When VPt$_2$S$_3$Se$_3$ [#156] is calculated with PBEsol+DMFT, the γ is 34.623 mJ/(mol K²).

When YAu$_2$Zn$_6$ [#123] is calculated with DFT (r2SCAN), the energy above the ground-state hull is 55 meV/atom, the cohesive energy of the solid is 2.53 eV atom⁻¹, the DOS at E$_F$ is 0.35 per eV per atom, the γ$_{bare}$ is 7.47 mJ/(mol K²), the crystal density is 9.52 g/cm^3 and the formation enthalpy with spin-orbit coupling is -0.345 eV atom⁻¹.

We ran PBEsol+DMFT on the (10-11) surface of NiAl6 [R-3] (13.8 Å film) and found that its γ is 6.307 mJ/(mol K²).

When LaRhTeO6 [P-31c] is calculated with DFT (r2SCAN), the vibrational entropy at 50 K is 13.5 J/(mol K), the vibrational entropy at 100 K is 45.0 J/(mol K), the vibrational entropy at 200 K is 112.5 J/(mol K), the vibrational entropy at 298 K is 171.9 J/(mol K), the vibrational entropy at 600 K is 305.1 J/(mol K) and the vibrational entropy at 1000 K is 414.0 J/(mol K).

We ran r2SCAN+U+rVV10 on Rb$_3$Ag$_2$FeCl$_9$ [#164] and found that its energy above the ground-state hull is 11 meV/atom, its DOS at E$_F$ is 0.11 per eV per atom, its γ$_{bare}$ is 3.9 mJ/(mol K²) and its crystal density is 3.66 g/cm^3.

We ran PBEsol+DMFT on Ti$_4$Mo$_3$ [#8] ((010) plane strained biaxially by -2%) and found that its γ is 23.114 mJ/(mol K²).

We ran DFT (PBEsol) on ilmenite-type ZnGeO3 [R-3] and found that its directionally averaged linear coefficient of thermal expansion (CTE) at room temperature is 8.425 ppm/K, its Grüneisen constant γ at room temperature is 1.467, its C$_p$ at room temperature is 94.70 J/(mol K) and its S at 298.15 K is 89.10 J/(mol K).

We ran DFT (r2SCAN) on MnCo$_3$ [#187] and found that its energy above the ground-state hull is 199 meV/atom, its cohesive energy of the solid is 4.22 eV atom⁻¹, its DOS at E$_F$ is 0.82 per eV per atom, its γ$_{bare}$ is 7.68 mJ/(mol K²) and its crystal density is 8.34 g/cm^3.

When SrFeOsO6 [P312] is calculated with r2SCAN+U, the energy above the ground-state hull is 41 meV/atom, the DOS at E$_F$ is 0.25 per eV per atom, the γ$_{bare}$ is 5.31 mJ/(mol K²), the crystal density is 5.76 g/cm^3 and the formation enthalpy with spin-orbit coupling is -1.814 eV atom⁻¹.

We ran r2SCAN+U on KCr3F9 [Amm2] and found that its energy above the ground-state hull is 13 meV/atom, its DOS at E$_F$ is 0.10 per eV per atom, its γ$_{bare}$ is 3.1 mJ/(mol K²) and its crystal density is 3.25 g/cm^3.

When MnNbS$_5$ [#11] is calculated with r2SCAN+rVV10, the energy above the ground-state hull is 5 meV/atom, the cohesive energy of the solid is 4.55 eV atom⁻¹, the DOS at E$_F$ is 0.38 per eV per atom, the γ$_{bare}$ is 6.23 mJ/(mol K²) and the crystal density is 3.81 g/cm^3.

When Li$_2$Ge$_2$(AsO$_6$)(AsO$_4$) [#146] is calculated with r2SCAN, harmonic, at constant volume, the harmonic heat capacity C$_V$ at 298 K (r2SCAN) is 275 J/(mol K).

When ZnSbF$_7$ [#74] is calculated with DFT (r2SCAN), the heat capacity at constant volume (50 K) is 51.3 J/(mol K), the heat capacity at constant volume (100 K) is 99.9 J/(mol K), the heat capacity at constant volume (200 K) is 155.7 J/(mol K), the heat capacity at constant volume (298 K) is 183.6 J/(mol K), the heat capacity at constant volume (600 K) is 211.5 J/(mol K) and the heat capacity at constant volume (1000 K) is 219.6 J/(mol K).

We ran DFT (r2SCAN) on HfTi$_2$As [#63] and found that its energy above the ground-state hull is 0.0 meV/atom, its cohesive energy of the solid is 5.42 eV atom⁻¹, its DOS at E$_F$ is 0.59 per eV per atom, its γ$_{bare}$ is 5.56 mJ/(mol K²), its crystal density is 8.28 g/cm^3 and its formation enthalpy with spin-orbit coupling is -0.766 eV atom⁻¹.

When Lu$_2$Pd$_2$PBiO$_2$ [#99] (lattice fixed to that of La$_2$Pd$_2$PBiO$_2$) is calculated with PBEsol+DMFT, the γ is 13.960 mJ/(mol K²).

We ran DFT (r2SCAN) on Ca$_2$OsO$_6$ [#136] and found that its heat capacity at constant volume (50 K) is 29.7 J/(mol K), its heat capacity at constant volume (100 K) is 73.8 J/(mol K), its heat capacity at constant volume (200 K) is 135.9 J/(mol K), its heat capacity at constant volume (298 K) is 170.1 J/(mol K), its heat capacity at constant volume (600 K) is 207.0 J/(mol K) and its heat capacity at constant volume (1000 K) is 217.8 J/(mol K).

When LaCoAl$_5$ [#123] (at 6 GPa) is calculated with PBEsol+DMFT, the γ is 4.571 mJ/(mol K²).

We ran r2SCAN+rVV10 on AuPd3Te8 [C2/m] and found that its energy above the ground-state hull is 7 meV/atom, its cohesive energy of the solid is 3.37 eV atom⁻¹, its DOS at E$_F$ is 0.56 per eV per atom, its γ$_{bare}$ is 15.7 mJ/(mol K²), its crystal density is 8.58 g/cm^3 and its formation enthalpy with spin-orbit coupling is -0.269 eV atom⁻¹.

When half-Heusler MgCuBi is calculated with DFT (r2SCAN), the isobaric heat capacity at room temperature is 74.4 J/(mol K), the specific heat capacity at room temperature is 0.250 J/g·K and the molar electronic heat capacity C$_e$ is 0.3 J/(mol K).

We ran PBEsol+DMFT on ZrRuRhGa [F-43m] and found that its γ is 0.800 mJ/(mol K²).

We ran DFT (r2SCAN) on Na$_2$Ca$_2$Ta$_3$O$_{10}$ [#139] and found that its energy above the ground-state hull is 73 meV/atom, its cohesive energy of the solid is 6.42 eV atom⁻¹, its DOS at E$_F$ is 0.09 per eV per atom, its γ$_{bare}$ is 3.4 mJ/(mol K²), its crystal density is 6.21 g/cm^3 and its formation enthalpy with spin-orbit coupling is -2.969 eV atom⁻¹.

We ran DFT (r2SCAN) on MgAuGa [#189] and found that its energy above the ground-state hull is 0.0 meV/atom, its cohesive energy of the solid is 3.10 eV atom⁻¹, its DOS at E$_F$ is 0.27 per eV per atom, its γ$_{bare}$ is 1.89 mJ/(mol K²), its crystal density is 9.11 g/cm^3 and its formation enthalpy with spin-orbit coupling is -0.468 eV atom⁻¹.

When VCrAl2 [Fm-3m] is calculated with r2SCAN, quasi-harmonic to first order, at constant pressure, with the electrons' part, if any, the r2SCAN-calculated heat capacity Cp at room temperature is 91.2 J/(mol K).

We ran r2SCAN+rVV10 on amorphous Si82N18 at 2.577 g/cm³ (remark: a learned potential made the glass) and found that its vibrational entropy at room temperature is 2.09 k_B per atom and its energy of zero-point motion is 73.6 meV/atom.

When Mg$_2$CuAg$_5$ [#55] is calculated with DFT (r2SCAN), the energy above the ground-state hull is 41 meV/atom, the cohesive energy of the solid is 2.79 eV atom⁻¹, the DOS at E$_F$ is 0.30 per eV per atom, the γ$_{bare}$ is 5.60 mJ/(mol K²) and the crystal density is 8.09 g/cm^3.

When LaMg2Au4Zn [R-3m] is calculated with DFT (r2SCAN), the energy above the ground-state hull is 72 meV/atom, the cohesive energy of the solid is 3.42 eV atom⁻¹, the DOS at E$_F$ is 0.47 per eV per atom, the γ$_{bare}$ is 8.96 mJ/(mol K²), the crystal density is 10.73 g/cm^3 and the formation enthalpy with spin-orbit coupling is -0.621 eV atom⁻¹.

We ran DFT (r2SCAN) on magnesium boron nitride (Mg3BN3) [#123] (at 5 GPa) and found that its lowest zone-centre optic mode frequency (negative when imaginary) is 151.2 1/cm, its directionally averaged linear coefficient of thermal expansion (CTE) at room temperature is 9.023 ppm/K, its basal-plane linear expansion coefficient α$_⊥$ at room temperature is 10.59 ppm/K, its linear expansion coefficient α$_{∥c}$ at room temperature is 5.884 ppm/K, its Grüneisen constant γ at room temperature is 1.436 and its C$_p$ at room temperature is 120.26 J/(mol K).

When Ac$_3$O$_4$I [#123] is calculated with DFT (r2SCAN), the vibrational entropy at 50 K is 40.0 J/(mol K), the vibrational entropy at 100 K is 98.4 J/(mol K), the vibrational entropy at 200 K is 189.6 J/(mol K), the vibrational entropy at 298 K is 256.8 J/(mol K), the vibrational entropy at 600 K is 386.4 J/(mol K) and the vibrational entropy at 1000 K is 486.4 J/(mol K).

When Pd$_3$Zn$_{10}$ [#8] is calculated with DFT (r2SCAN), the energy above the ground-state hull is 7 meV/atom, the cohesive energy of the solid is 2.42 eV atom⁻¹, the DOS at E$_F$ is 0.26 per eV per atom, the γ$_{bare}$ is 8.1 mJ/(mol K²) and the crystal density is 8.76 g/cm^3.

When K$_2$PdO$_2$ [#71] is calculated with DFT (r2SCAN), the heat capacity at constant volume (50 K) is 28.0 J/(mol K), the heat capacity at constant volume (100 K) is 63.0 J/(mol K), the heat capacity at constant volume (200 K) is 95.0 J/(mol K), the heat capacity at constant volume (298 K) is 108.5 J/(mol K), the heat capacity at constant volume (600 K) is 120.0 J/(mol K) and the heat capacity at constant volume (1000 K) is 123.0 J/(mol K).

We ran r2SCAN+rVV10, harmonic on phosphorus sesquisulfide (P4S3) [#62] and found that its upper limit of the phonon spectrum calculated with vdW-corrected r²SCAN is 488 1/cm, its lattice vibrational entropy at T = 298 K calculated with vdW-corrected r2SCAN is 195.3 J/(mol K) and its largest imaginary phonon frequency from dispersion-corrected r2SCAN (given as negative, 0 if none) is 0 1/cm. When P4S3 (A) is measured, the standard entropy is 48.6 cal/(mol K) (298 K).

When HfNbSn [#139] is calculated with PBEsol+DMFT, the γ is 4.110 mJ/(mol K²).